Simulation summary

With DFT-r2SCAN, we obtain for Ba3Pt4As4 (Immm) a volume of the unit cell of 526.2 Å³ and a number of atoms in the cell of 22.
Calculations on RbKNaAuF6 (F-43m) with SevenNet-0 (machine-learned potential) yield a volume of the unit cell (Z = 4) of 688.3 Å³.
Calculations on BaBeF4 (Pnma) with PBE0 yield a volume of the unit cell of 335.0 Å³, a number of atoms in the cell of 24 and a volume per atom of 13.96 Å³.
With AM05, we obtain for Zn2STe (C2) a volume of the unit cell of 193.0 Å³ and a number of formula units Z of 2.
Calculations on NbSiC2 (P3m1) with DFT-PBE yield a volume of the unit cell (8 atoms) of 98.78 Å³.
With CHGNet 0.3.0+D3(BJ) (machine-learned potential), we obtain for InGa3P3As (R3m) a volume of the unit cell (hexagonal axes) of 523.8 Å³ and a number of formula units Z of 3.
Calculations on LiCuMoO4 (I-4) with DFT-r2SCAN yield a volume of the unit cell of 188.0 Å³ and a number of formula units Z of 2.
With r²SCAN+D3(BJ)-ATM, we obtain for NaAlP2Se4S2 (P1) a volume of the unit cell (Z = 1) of 233.3 Å³.